First-principles data

| crystal | symmetry | method | result |
|---|---|---|---|
| Ru2HfGa | Fm-3m | r²SCAN | real part of the dielectric function at 633 nm 15; ε_2 at 633 nm 17 |
| Y6GaS5 | C2/m | r²SCAN | real part of the dielectric function at 633 nm -0.63; ε_2 at 633 nm 8.1 |
| MgIn2Te4 | P-42m | r²SCAN | volume 36.1 Å3/atom |
| ErNiC2 | Amm2 | r²SCAN | ΔH_f -0.47 eV per atom |